PBEsol+DMFT run on HfSe₆Ti₂ in C2/m, ε_biax = -2.4% in the (001) plane, all other strains zero finished: Sommerfeld parameter γ = 1.872 mJ/(mol K²)
PBEsol+DMFT run on AlN₂V₄Zn in P-6m2 finished: Sommerfeld parameter γ = 14.856 mJ/(mol K²)
PBEsol+DMFT run on Al₁₂Ti in Im-3, (001) surface plane, 3.8 Å thin film finished: Sommerfeld parameter γ = 40.13 mJ/(mol K²)
PBEsol+DMFT run on Sc2Ti6N in Fm-3m, -3% uniaxial strain along [001] finished: Sommerfeld parameter γ = 36.585 mJ/(mol K²)
PBEsol+DMFT run on FeGaV, thin (110)-oriented layer, thickness ≈ 10 Å finished: Sommerfeld parameter γ = 9.438 mJ/(mol K²)
PBEsol+DMFT run on WCo5 in P-62m, (10-10) surface, 3.8 Å film finished: Sommerfeld parameter γ = 118.50 mJ/(mol K²)
PBEsol+DMFT run on MgMoRh2 in P4/mmm finished: Sommerfeld parameter γ = 7.052 mJ/(mol K²)
PBEsol+DMFT run on γ′-Co₃Ti, biaxial ε_∥ = +1.5%, (001) plane finished: Sommerfeld parameter γ = 23.664 mJ/(mol K²)
PBEsol+DMFT run on Cu2Cd2SSe3 in Cmmm, on the lattice of Cu2Ge2SSe3 finished: Sommerfeld parameter γ = 9.728 mJ/(mol K²)
PBEsol+DMFT run on Al₈Mo in I4/mmm finished: Sommerfeld parameter γ = 12.807 mJ/(mol K²)
PBEsol+DMFT run on NbSe in P-6m2 finished: Sommerfeld parameter γ = 4.250 mJ/(mol K²)
PBEsol+DMFT run on PdNi6 in R-3m finished: Sommerfeld parameter γ = 164.85 mJ/(mol K²)
PBEsol+DMFT run on Nb₂Si₂Ti in P4/mbm finished: Sommerfeld parameter γ = 2.995 mJ/(mol K²)
PBEsol+DMFT run on NbVSe5 in P4/nmm finished: Sommerfeld parameter γ = 7.049 mJ/(mol K²)
PBEsol+DMFT run on Co4Ni, (110) film, about 8 Å thick ({210} on the underlying cubic axes) finished: Sommerfeld parameter γ = 124.95 mJ/(mol K²)
PBEsol+DMFT run on MoSe₆VW in Cm finished: Sommerfeld parameter γ = 21.150 mJ/(mol K²)